Computed values

- O6SbScTi (P-31c, No. 163), chromium at the scandium position, in the growth that favours it most: r2SCAN with HSE06 band edges defect formation energy at the valence band maximum (q = +3) -2.76 eV, defect formation energy at the valence band maximum (q = +2) -1.71 eV, defect formation energy at the valence band maximum (q = +1) -0.62 eV, defect formation energy at the valence band maximum (q = 0) 0.86 eV, defect formation energy at the valence band maximum (q = -1) 4.75 eV
- BaSb3 (C2/m, No. 12): r2SCAN+rVV10 d_NN(Sb–Sb) 2.85 Å, shortest Ba–Sb bond length 3.49 Å
- niobium (110) in contact with tantalum(V) nitride (110): r2SCAN+rVV10 with HSE06 band edges electron Schottky barrier 0.24 eV
- Ag9Al2In (P4/mmm, No. 123): r2SCAN meta-GGA mean ε2 over 800–2500 nm (interband only, no Drude term) 16
- Al2CoCuNi (P3m1, No. 156): PET-OMat-S (machine-learned potential) K_0 136 GPa
- Ir2Ni (I4/mmm), (001) surface, 16.2 Å film: GGA-PBEsol surface energy γ 3.4 J m-2
- As4Ca2CeHf (P2/m, No. 10): r2SCAN meta-GGA energy above hull (E_hull) 18 meV per atom, energy of cohesion 4.67 eV per atom, ρ_calc 5.88 g/cm^3, ΔE_f with SOC -1.427 eV per atom
- AgI4Li2Na (I-42m, No. 121): r2SCAN+D4 (remark: without LO-TO splitting) top zone-centre optical mode 287 1/cm
- B3Ni7 (P63mc, No. 186): r2SCAN meta-GGA worst-axis ρ_0λ 21.9 ×10⁻¹⁶ Ω m²
- Cd2STe (R3m): Stillinger-Weber (force field) V/N 29 Å^3/atom
- B2MoZr2 (P4/mbm, No. 127): r2SCAN meta-GGA d_NN(B–B) 1.81 Å, shortest Zr–B bond length 2.55 Å, shortest Mo–B bond length 2.61 Å
- InGa2P2As (I-4m2), at 0.5 GPa: vdW-DF3-opt2 calculated lowest direct band-gap energy E_dir 0.608 eV
- AgF5Ni (C2/c, No. 15): r2SCAN+U ρ_calc 4.71 g/cm^3
- Cl6CsNaPb (P312, No. 149): r2SCAN+rVV10 abs(C_Q) for Cl 37.4 MHz, highest ν_NQR(Cl) 18.7 MHz
- TlCuThSe3 (Cmcm), Tl on Cu's site: r2SCAN+rVV10 with HSE06 band edges (remark: further charges may be stable) no-phonon line energy for electron trapping by the defect in charge state +2 1.50 eV, relaxation energy for electron capture in charge state +2 0.51 eV, mean phonon energy ħω for electron capture at q = +2 18 meV, lower bound to the Huang-Rhys S factor for electron capture at a centre in charge state +2 28.4, classical electron capture barrier ΔE_b (initial charge +2) 0.49 eV, emission peak energy for radiative electron capture in charge state +2 0.99 eV
- BaCa2MgO8Si2 (P-3, No. 147), temperature: 300, mass of: Ba, mass: 40.1: Boltzmann equation in r2SCAN, with Ba's mass set to 40.1 r2SCAN Boltzmann-transport lattice thermal conductivity κ_lat at room temperature, averaged over x, y and z, with the mass of one element artificially changed 4.47 W/(m·K), lattice thermal conductivity along the least conductive direction at room temperature (BTE, r2SCAN, one element's atomic mass modified) 4.09 W/(m·K), κ_L,max/κ_L,min at room temperature (r²SCAN, BTE, mass of one element modified) 1.28, direction-averaged κ_L at room temperature without isotope scattering (r2SCAN phonon BTE, modified atomic mass for one element) 4.50 W/(m·K), mean phonon Γ/ω at room temperature (r2SCAN BTE, atomic mass of one species altered) 1.97 %, relative coherence contribution to the lattice thermal conductivity at room temperature (BTE, r2SCAN, one element's mass changed) 10.17 %